Compound & Symmetry & Theory & Result \\
\hline
tetragonal AlCdGaTe4 & I-4 & r2SCAN+rVV10 & volume of the unit cell (Z = 2) 448.8 Å³ \\
CaPt2In & Pmma & r2SCAN meta-GGA & volume of the unit cell 169.1 Å³; number of formula units Z 2 \\